Computed values

1. ScNiBC (space group P4/nmm): DFT (r2SCAN) maximum ρλ over the transport axes 35.4 ×10⁻¹⁶ Ω m²
2. Ba2ZrHfO6 (space group P4/mmm): SCAN formation energy from the elements -3.7 eV/atom
3. Ba2PdAuAl4 (space group Amm2): DFT (r2SCAN) spectral width of the hyperbolic regime 0.00 eV, avg. Im ε_inter for λ from 800 to 2500 nm 29
4. La2CrNi3As4 (space group P-4m2): r²SCAN + spin-orbit coupling magnetocrystalline anisotropy coefficient -0.19 MJ/m³, magnetocrystalline energy -0.21 meV per magnetic atom, spin contribution to the magnetization 0.24 T